Calculated properties

With r2SCAN+rVV10, we obtain for ZnSO₄ (anhydrous zinc sulfate) (I4̄2m) a net magnetic moment μ of 0.00 μ_B/atom.

Calculations on F₂K₃NaO₆P₂ (P3̄m1) with r2SCAN+rVV10 yield a net magnetic moment μ of 0.00 μ_B/atom.

With r2SCAN, we obtain for Au₅InPr₃ (P6₃/mcm) (remark: 4f moments left out) a net magnetic moment μ of 0.00 μ_B/atom.

With HSE06, we obtain for α-NaMnO2 (C2/m) a HSE06 band gap of 3.61 eV.